Density: calculated and measured

OsSbSe (P21/c): calculated: DFT (PBEsol) 10.91 g/cm³; r²SCAN+rVV10 10.84 g/cm³; r2SCAN meta-GGA 10.74 g/cm³ | measured: 10.89 g/cm³ (arsenopyrite type, 298 K, X-ray density)
VSb2O5 (C2/c): calculated: DFT (PBE) 4.52 g/cm³ | measured: 5.26 g/cm³ (stibivanite-2M, calculated from X-ray cell)
NiAs-type MgPo (P63/mmc): calculated: r2SCAN meta-GGA 6.69 g/cm³; HSEsol 6.91 g/cm³; r²SCAN+rVV10 6.8 g/cm³ | measured: 6.7 g/cm³ (NiAs type, calculated from lattice parameters)
BiPS4 (Ibca): calculated: r²SCAN+rVV10 4.27 g/cm³ | measured: 4.18 g/cm³ (single crystal, directly measured density)
potarite (PdHg) (P4/mmm): calculated: DFT (PBEsol) 14.93 g/cm³; r2SCAN meta-GGA 14.57 g/cm³; DFT (PBE) 14.06 g/cm³; DFT-LDA 15.45 g/cm³; r²SCAN+rVV10 14.85 g/cm³ | measured: 14.88 g/cm³ (potarite, measured on natural mineral); 15.03 g/cm³ (potarite, calculated from X-ray cell); 15.09 g/cm³ (potarite, calculated from cell, X-ray)
D8m W5Si3: calculated: DFT (PBE) 14.32 g/cm³; DFT (PBEsol) 14.65 g/cm³; r²SCAN+rVV10 14.67 g/cm³; r2SCAN meta-GGA 14.58 g/cm³; DFT-LDA 14.94 g/cm³ | measured: 14.5 g/cm³
C15 Laves phase CeMg2: calculated: r2SCAN meta-GGA 3.78 g/cm³ | measured: 3.907 g/cm³
coesite (SiO2) (C2/c): calculated: r²SCAN0 2.94 g/cm³; HSE06 hybrid DFT 2.87 g/cm³; DFT (PBEsol) 2.864 g/cm³; r²SCAN+rVV10 2.94 g/cm³; r2SCAN meta-GGA 2.9 g/cm³ | measured: 2270 kg/m³, or 2.27 g/cm³ (α tridymite)
β-NaLiSO4 (P31c): calculated: r2SCAN meta-GGA 2.55 g/cm³ | measured: 2.54 g/cm³ (hexagonal)
NbCl4 (C2/m): calculated: r²SCAN+D4 3.11 g/cm³; r²SCAN+D3(BJ) 3.217 g/cm³; r²SCAN+rVV10 3.21 g/cm³; PBE+D3(BJ) 3.195 g/cm³ | measured: 3.2 g/cm³ (monoclinic, 298 K); 3.23 g/cm³
MAX-phase Ta2GaC: calculated: DFT (PBEsol) 13.17 g/cm³; r2SCAN meta-GGA 13 g/cm³; r²SCAN+rVV10 13.1 g/cm³; DFT (PBE) 12.79 g/cm³ | measured: 13.05 g/cm³ (theoretical density from lattice parameters); 13.01 g/cm³ (X-ray diffraction)
K2NaAlF6 (Fm-3m): calculated: DFT (PBEsol) 3.003 g/cm³; r2SCAN meta-GGA 3.04 g/cm³; r²SCAN+rVV10 3.1 g/cm³; PBE0 2.96 g/cm³; DFT (PBE) 2.85 g/cm³ | measured: 2.99 g/cm³ (elpasolite, given as specific gravity)
Co(IO3)2·4H2O (P21/c): calculated: r²SCAN+rVV10 3.71 g/cm³ | measured: 3.46 g/cm³
PtBr3 (R-3): calculated: r²SCAN+rVV10 6.72 g/cm³ | measured: 6.504 g/cm³
TaS2 (P-3m1): calculated: DFT (PBE) 6.11 g/cm³ | measured: 7.1 g/cm³ (1s, pycnometry); 7.16 g/cm³ (1s, x-ray)
LBO (LiB3O5): calculated: HSE06 hybrid DFT 2.47 g/cm³; r²SCAN+rVV10 2.51 g/cm³; r²SCANh 2.5 g/cm³; r2SCAN meta-GGA 2.48 g/cm³ | measured: 2.478 g/cm³ (single crystal); 2.48 g/cm³ (orthorhombic); 2.47 g/cm³ (298 K)